Simulation summary

GaPdMg4 in C2/c; r2SCAN; size of the Ga NMR quadrupolar coupling C_Q 25.1 MHz; max. NQR freq. (Ga) 12.6 MHz
Mg6SSeTe4 in P3m1; SCAN0; calculated minimum direct band gap 3.634 eV
2H-WS2; GW (G0W0 from r2SCAN); calculated minimum direct band gap 2.343 eV [lab value: smallest direct gap = 2.0 eV (300 K, A exciton transition energy, exciton binding not added)]
Ba4As2S in I-42d; r2SCAN+rVV10; c_V(298 K) 0.233 J/g·K